Formula & Space group & Functional & Result \\
\hline
hexagonal Ti4GaC2As & P-6m2 & PBEsol & volume of the unit cell 105.1 Å³; number of atoms in the cell 8 \\
GaNb2AsS4 & P-3m1 & PET-OMat-S (machine-learned potential) & unit cell volume (Z = 1) 159.6 Å³ \\